Simulation summary

r2SCAN gives InLa4Pt in F-43m, #216 a principal EFG component Vzz at the In site of 8.03 ×10²¹ V/m², an asymmetry parameter of the electric field gradient at In of 0.00, a magnitude of e²qQ/h at the In site of 150 MHz and a highest-frequency In NQR line of 25.0 MHz.